Computed values

BaCs2I4 in C2/m; PET-MAD-S 1.6 (machine-learned potential); volume of the unit cell 732.6 Å³; number of formula units Z 2
Ac2La4O6Te3 in I4/mmm; DFT (r2SCAN); unit cell volume 696.0 Å³; number of atoms in the cell 30
Re2Nb2Se7Te in Pm; PBE+D3(BJ); unit cell volume 248.2 Å³; number of formula units Z 1
Al2PtNi in P4/mmm; DFT (LDA); cell volume V 51.40 Å³; number of formula units Z 1; volume per atom 12.85 Å³